When Mn₂FeTi₃(PO₄)₆ (space group #146) is calculated with r²SCAN+U shifted to the HSE06 gap, the calculated absorption onset energy minus bandgap is 0.01 eV, the direct optical absorption coefficient α at λ = 589 nm is 0.00 per μm and the maximum theoretical PV efficiency for a 0.5-micrometer-thick absorber (direct absorption only) is 11.4 %.